DFT results

At the DFT-r2SCAN level, HfNiIr (Cmcm) shows a bulk resistivity times mean free path along the axis where the product is largest of 12.7 ×10⁻¹⁶ Ω m².
According to DFT-r2SCAN, Y5Zn2Ga (I4/mcm) has a bulk resistivity times mean free path along the axis where the product is largest of 53.0 ×10⁻¹⁶ Ω m² and a degree of transport spin polarisation of -19 %.
At the DFT-r2SCAN level, Co4RuAl5 (P4/mmm) shows a bulk resistivity times mean free path along the axis where the product is largest of 27.2 ×10⁻¹⁶ Ω m².
At the r2SCAN+rVV10 level, Cs3Bi2 (C2/c) shows a bulk resistivity times mean free path along the axis where the product is largest of 248 ×10⁻¹⁶ Ω m² and a degree of transport spin polarisation of -100 %.
At the DFT-r2SCAN level, Zr2Sb (C2/m) shows a bulk resistivity times mean free path along the axis where the product is largest of 42.3 ×10⁻¹⁶ Ω m².
At the DFT-r2SCAN level, Hf2PtZn (P4/mmm) shows a bulk resistivity times mean free path along the axis where the product is largest of 12.9 ×10⁻¹⁶ Ω m².
At the DFT-r2SCAN level, Pd12PtCu3 (P4/mmm) shows a bulk resistivity times mean free path along the axis where the product is largest of 11.3 ×10⁻¹⁶ Ω m² and a degree of transport spin polarisation of 25 %.
According to DFT-r2SCAN, MnCmOTe2 (C2/m) has a bulk resistivity times mean free path along the axis where the product is largest of 69.5 ×10⁻¹⁶ Ω m² and a degree of transport spin polarisation of 71 %.
According to DFT-r2SCAN, Ca3Au3Ga2 (Cmcm) has a bulk resistivity times mean free path along the axis where the product is largest of 41.3 ×10⁻¹⁶ Ω m².
At the DFT-r2SCAN level, La2Pd6Cu (C2/m) shows a bulk resistivity times mean free path along the axis where the product is largest of 38.2 ×10⁻¹⁶ Ω m².
At the DFT-r2SCAN level, Mo2CoPt (Pmmm) shows a bulk resistivity times mean free path along the axis where the product is largest of 20.6 ×10⁻¹⁶ Ω m².
According to DFT-r2SCAN, Sr2GaAl (P21/m) has a bulk resistivity times mean free path along the axis where the product is largest of 37.1 ×10⁻¹⁶ Ω m².
According to DFT-r2SCAN, Ca2RhPdZn (Imm2) has a bulk resistivity times mean free path along the axis where the product is largest of 22.6 ×10⁻¹⁶ Ω m².
According to DFT-r2SCAN, Y2Zn3Ga5 (Ibam) has a bulk resistivity times mean free path along the axis where the product is largest of 28.4 ×10⁻¹⁶ Ω m².
According to DFT-r2SCAN, SrNi5P2 (Immm) has a bulk resistivity times mean free path along the axis where the product is largest of 22.5 ×10⁻¹⁶ Ω m² and a degree of transport spin polarisation of 9 %.
According to DFT-r2SCAN, Ta2WBe2 (P4/mbm) has a bulk resistivity times mean free path along the axis where the product is largest of 16.3 ×10⁻¹⁶ Ω m².